First-principles data

TM gives wurtzite BP a unit cell volume (4 atoms) of 45.87 Å³.

PBEsol+D3(BJ) predicts that orthorhombic BaPbPI [Pmm2] has a unit cell volume of 177.8 Å³ and a number of formula units Z of 1.

r²SCAN gives LaNi3Ge3 [C2/m] a unit cell volume of 452.8 Å³ and a number of atoms in the cell of 28.

GGA-PBE predicts that Ho3Co3Ga [Cmcm] has a unit cell volume of 517.2 Å³ and a number of atoms in the cell of 28.

HSE predicts that monoclinic AlB3PNAs2 [Cm] has a unit cell volume (16 atoms) of 202.4 Å³.

PBE+U gives cubic Eu3Pd6Ge2 [Im-3m] a unit cell volume (44 atoms) of 918.3 Å³.

r²SCAN predicts that tetragonal CaPd2As2 [I4/mmm] has a unit cell volume (Z = 2) of 189.7 Å³ and a volume per atom of 18.97 Å³.

PET-OMat-S (machine-learned potential) predicts that tetragonal TaNbB2 [P4/mmm] has a unit cell volume of 49.01 Å³ and a number of formula units Z of 1.

vdW-DF3-opt2 gives AgSeO3 [P-1] a unit cell volume (Z = 2) of 161.0 Å³.

optB88-vdW predicts that C40 VSi2 has a unit cell volume (9 atoms) of 116.3 Å³.

GGA-PBEsol gives trigonal CdGe3C2 [P3m1] a unit cell volume of 99.11 Å³ and a number of formula units Z of 1.

PET-OMat-S (machine-learned potential) predicts that monoclinic Ag3NbS2TeSe [Cm] has a unit cell volume of 474.1 Å³ and a number of atoms in the cell of 16.

r²SCAN+rVV10 predicts that PbPo [Fm-3m] has a unit cell volume of 289.8 Å³, a number of formula units Z of 4 and a volume per atom of 36.22 Å³.

GGA-PBEsol predicts that W2Ru3Pt [P1] has a unit cell volume of 86.62 Å³ and a number of atoms in the cell of 6.

GGA-PBE predicts that rhombohedral Ta5Ge2C3 [R-3m] has a unit cell volume (hexagonal axes, 30 atoms) of 410.4 Å³.

HSE06+D3 gives ScAlO3 [R-3] a unit cell volume (hexagonal axes, 30 atoms) of 293.4 Å³.

GGA-PBEsol gives tetragonal GaBP2 [P-4m2] a unit cell volume (Z = 1) of 61.86 Å³.

rVV10 predicts that rhombohedral Ge2BiSbSe5 [R3m] has a unit cell volume (hexagonal axes, 27 atoms) of 744.4 Å³.

r²SCAN+rVV10 gives monoclinic Tl3InU2Se6 [C2/m] a unit cell volume (24 atoms) of 696.5 Å³.

r²SCAN gives Ba2NbO4 [I4/mmm] a unit cell volume of 225.3 Å³ and a number of formula units Z of 2.

rVV10 gives monoclinic LiScI4 [C2/m] a unit cell volume (Z = 2) of 409.5 Å³ and a volume per atom of 34.13 Å³.

HSE predicts that monoclinic MnCrAlB2 [C2/m] has a unit cell volume (Z = 4) of 178.6 Å³ and a volume per atom of 8.928 Å³.

HSE predicts that monoclinic Fe3ScO6 [C2/c] has a unit cell volume (Z = 8) of 900.0 Å³.

vdW-DF2 gives trigonal TaMo2S5Te [P3m1] a unit cell volume of 196.6 Å³ and a number of atoms in the cell of 9.